DFT-r2SCAN run on Tl4BS3I (space group No. 8) finished: volume = 30.8 Å³ per atom